First-principles data

TcAg6F12 (space group R-3, no. 148)
functional: r2SCAN meta-GGA
convex hull distance ΔE_hull: 0.0 meV/atom
E_coh per atom: 3.37 eV per atom
DOS(EF): 0.40 per eV per atom
unrenormalized Sommerfeld coefficient γ0: 17.7 mJ/(mol K²)
volumetric mass density: 5.66 g/cm3

Sc4O5 (space group I4/m, no. 87)
functional: r²SCAN, harmonic
harmonic vibrational entropy at 298 K from r2SCAN: 151.2 J/(mol K)
highest Γ-point phonon frequency without LO-TO splitting (r2SCAN): 476 cm-1
r²SCAN minimum phonon frequency (negative if imaginary, otherwise set to 0): 0 cm-1
lowest zone-center optical phonon frequency from r2SCAN (imaginary modes shown as negative): 188 cm-1
⟨ωph⟩ (r2SCAN): 344 cm-1
r2SCAN ZPE: 63.9 meV/atom

RhYSi (space group P21/c, no. 14)
functional: r2SCAN meta-GGA
convex hull distance ΔE_hull: 17 meV/atom
E_coh per atom: 5.84 eV per atom
DOS(EF): 0.39 per eV per atom
unrenormalized Sommerfeld coefficient γ0: 2.76 mJ/(mol K²)
volumetric mass density: 6.57 g/cm3

AlSc3N2 (space group P63/mmc, no. 194)
functional: r2SCAN meta-GGA
entropy of lattice vibrations at 50 K: 4.2 J/(mol K)
entropy of lattice vibrations at 100 K: 21.6 J/(mol K)
entropy of lattice vibrations at 200 K: 70.8 J/(mol K)
entropy of lattice vibrations at 298 K: 114.6 J/(mol K)
entropy of lattice vibrations at 600 K: 207.6 J/(mol K)
entropy of lattice vibrations at 1000 K: 281.4 J/(mol K)

Pt7Ge (space group Fm-3m, no. 225)
functional: r2SCAN meta-GGA
convex hull distance ΔE_hull: 37 meV/atom
E_coh per atom: 5.58 eV per atom
DOS(EF): 1.12 per eV per atom
unrenormalized Sommerfeld coefficient γ0: 21.20 mJ/(mol K²)
volumetric mass density: 19.55 g/cm3
ΔHf (incl. SOC): -0.109 eV per atom

Au3CaGe2 (space group C2/m, no. 12)
functional: r2SCAN meta-GGA
convex hull distance ΔE_hull: 59 meV/atom
E_coh per atom: 3.73 eV per atom
DOS(EF): 0.32 per eV per atom
unrenormalized Sommerfeld coefficient γ0: 4.50 mJ/(mol K²)
volumetric mass density: 10.99 g/cm3
ΔHf (incl. SOC): -0.381 eV per atom

Ir4VY2Si3 (space group P-4m2, no. 115)
functional: r2SCAN meta-GGA
convex hull distance ΔE_hull: 0.0 meV/atom
E_coh per atom: 6.62 eV per atom
DOS(EF): 0.53 per eV per atom
unrenormalized Sommerfeld coefficient γ0: 12.6 mJ/(mol K²)
volumetric mass density: 10.72 g/cm3
ΔHf (incl. SOC): -1.068 eV per atom

Zn7MgSe8 (space group C2, no. 5)
functional: r²SCAN, harmonic
harmonic vibrational entropy at 298 K from r2SCAN: 570 J/(mol K)
highest Γ-point phonon frequency without LO-TO splitting (r2SCAN): 299 cm-1
r²SCAN minimum phonon frequency (negative if imaginary, otherwise set to 0): 0 cm-1
lowest zone-center optical phonon frequency from r2SCAN (imaginary modes shown as negative): 58 cm-1
⟨ωph⟩ (r2SCAN): 159 cm-1
r2SCAN ZPE: 29.5 meV/atom

amorphous In0.6Sn0.35Ga0.05O1.675
functional: r²SCAN+rVV10
remark: a learned potential made the glass
vibrational entropy at 300 K: 2.57 k_B per atom
E_ZPE: 63.8 meV/atom

RhNi3Sr2As4 (space group P-4m2, no. 115)
functional: r2SCAN meta-GGA
convex hull distance ΔE_hull: 35 meV/atom
E_coh per atom: 4.18 eV per atom
DOS(EF): 0.57 per eV per atom
unrenormalized Sommerfeld coefficient γ0: 13.4 mJ/(mol K²)
volumetric mass density: 7.13 g/cm3

AlGaP2 (space group R3m, no. 160)
functional: PET-OMAD-S (machine-learned potential)
entropy at 298.15 K: 99.20 J/(mol K)

RhY3O6 (space group R-3, no. 148)
functional: r2SCAN meta-GGA
entropy of lattice vibrations at 50 K: 10 J/(mol K)
entropy of lattice vibrations at 100 K: 42 J/(mol K)
entropy of lattice vibrations at 200 K: 123 J/(mol K)
entropy of lattice vibrations at 298 K: 194 J/(mol K)
entropy of lattice vibrations at 600 K: 347 J/(mol K)
entropy of lattice vibrations at 1000 K: 469 J/(mol K)

VH2 (space group I4/mmm, no. 139)
functional: PBEsol+DMFT at 600 K with a fixed double counting
share of the density of states projected onto magnetic ions at the poorer gap edge in dynamical mean-field theory (0 if there is no gap or a wide band sets it): 0.00 %
electronic heat capacity coefficient by DMFT: 6.3 mJ/(mol K²)

SnPd5La12 (space group Immm, no. 71)
functional: r2SCAN meta-GGA
convex hull distance ΔE_hull: 32 meV/atom
E_coh per atom: 4.52 eV per atom
DOS(EF): 0.95 per eV per atom
unrenormalized Sommerfeld coefficient γ0: 40.1 mJ/(mol K²)
volumetric mass density: 6.92 g/cm3
ΔHf (incl. SOC): -0.581 eV per atom

IrPd5Te12 (space group C2/m, no. 12)
functional: r²SCAN+rVV10
convex hull distance ΔE_hull: 32 meV/atom
E_coh per atom: 3.64 eV per atom
DOS(EF): 0.39 per eV per atom
unrenormalized Sommerfeld coefficient γ0: 16.4 mJ/(mol K²)
volumetric mass density: 8.13 g/cm3
ΔHf (incl. SOC): -0.315 eV per atom

Bi3Pt2 (space group R-3c, no. 167)
functional: r²SCAN+rVV10
convex hull distance ΔE_hull: 78 meV/atom
E_coh per atom: 4.17 eV per atom
DOS(EF): 0.42 per eV per atom
unrenormalized Sommerfeld coefficient γ0: 4.95 mJ/(mol K²)
volumetric mass density: 13.21 g/cm3
ΔHf (incl. SOC): -0.101 eV per atom

Pt2TiScCa (space group I-4m2, no. 119)
functional: PBEsol+DMFT
γ: 13.135 mJ/(mol K²)

Y7BiP5 (space group Cmcm)
functional: r²SCAN+rVV10
convex hull distance ΔE_hull: 0.0 meV/atom
E_coh per atom: 5.56 eV per atom
DOS(EF): 0.29 per eV per atom
unrenormalized Sommerfeld coefficient γ0: 9.0 mJ/(mol K²)
volumetric mass density: 5.12 g/cm3
ΔHf (incl. SOC): -1.659 eV per atom

RuCa4O6 (space group R-3c, no. 167)
functional: r2SCAN meta-GGA
entropy of lattice vibrations at 50 K: 9 J/(mol K)
entropy of lattice vibrations at 100 K: 45 J/(mol K)
entropy of lattice vibrations at 200 K: 140 J/(mol K)
entropy of lattice vibrations at 298 K: 221 J/(mol K)
entropy of lattice vibrations at 600 K: 392 J/(mol K)
entropy of lattice vibrations at 1000 K: 527 J/(mol K)

Sn4AgCo (space group P4/mmm, no. 123)
functional: PBEsol+DMFT
γ: 8.922 mJ/(mol K²)

AlGa3N4 (space group Pm, no. 6)
functional: r²SCAN, quasi-harmonic to first order, at constant pressure, with the electrons' part, if any
Cp(300 K) from r2SCAN: 136.0 J/(mol K)

SnCaTeO6 (space group P312, no. 149)
functional: r2SCAN meta-GGA
entropy of lattice vibrations at 50 K: 9.9 J/(mol K)
entropy of lattice vibrations at 100 K: 37.8 J/(mol K)
entropy of lattice vibrations at 200 K: 102.6 J/(mol K)
entropy of lattice vibrations at 298 K: 161.1 J/(mol K)
entropy of lattice vibrations at 600 K: 292.5 J/(mol K)
entropy of lattice vibrations at 1000 K: 401.4 J/(mol K)

BeKPO4 (space group Pna21, no. 33)
functional: r2SCAN meta-GGA
entropy of lattice vibrations at 50 K: 9.1 J/(mol K)
entropy of lattice vibrations at 100 K: 32.9 J/(mol K)
entropy of lattice vibrations at 200 K: 78.4 J/(mol K)
entropy of lattice vibrations at 298 K: 116.9 J/(mol K)
entropy of lattice vibrations at 600 K: 208.6 J/(mol K)
entropy of lattice vibrations at 1000 K: 289.1 J/(mol K)

PrZn11 (space group I41/amd)
functional: r2SCAN meta-GGA
convex hull distance ΔE_hull: 0.0 meV/atom
DOS(EF): 0.23 per eV per atom
unrenormalized Sommerfeld coefficient γ0: 6.4 mJ/(mol K²)
volumetric mass density: 7.65 g/cm3
measured: density = 7.35 g/cm³ (BaCd11 type, X-ray density, X-ray powder diffraction)

MoDyB4 (space group Pbam, no. 55)
functional: r2SCAN meta-GGA
entropy of lattice vibrations at 50 K: 3.6 J/(mol K)
entropy of lattice vibrations at 100 K: 17.4 J/(mol K)
entropy of lattice vibrations at 200 K: 51.0 J/(mol K)
entropy of lattice vibrations at 298 K: 84.6 J/(mol K)
entropy of lattice vibrations at 600 K: 166.2 J/(mol K)
entropy of lattice vibrations at 1000 K: 237.0 J/(mol K)

Zn4YSr (space group P6/mmm, no. 191)
functional: r2SCAN meta-GGA
convex hull distance ΔE_hull: 0.0 meV/atom
E_coh per atom: 2.34 eV per atom
DOS(EF): 0.52 per eV per atom
unrenormalized Sommerfeld coefficient γ0: 7.38 mJ/(mol K²)
volumetric mass density: 5.42 g/cm3

PrMnSi (space group P4/nmm)
functional: PBEsol+DMFT
γ: 27.438 mJ/(mol K²)

GaMo6Si (space group Pm-3, no. 200)
functional: PBEsol+DMFT
γ: 10.424 mJ/(mol K²)

RhGe2 (space group Fm-3m, no. 225)
functional: PBEsol+DMFT
γ: 2.973 mJ/(mol K²)

CoGa5Ta2 (space group C222, no. 21)
functional: PBEsol+DMFT
γ: 24.664 mJ/(mol K²)

Ga12MnY3 (space group P4/mmm, no. 123)
functional: r2SCAN meta-GGA
convex hull distance ΔE_hull: 73 meV/atom
E_coh per atom: 3.51 eV per atom
DOS(EF): 0.37 per eV per atom
unrenormalized Sommerfeld coefficient γ0: 13.8 mJ/(mol K²)
volumetric mass density: 6.57 g/cm3

AlInAu2 (space group P21/m, no. 11)
functional: r2SCAN meta-GGA
convex hull distance ΔE_hull: 33 meV/atom
E_coh per atom: 3.52 eV per atom
DOS(EF): 0.25 per eV per atom
unrenormalized Sommerfeld coefficient γ0: 2.40 mJ/(mol K²)
volumetric mass density: 11.71 g/cm3
ΔHf (incl. SOC): -0.331 eV per atom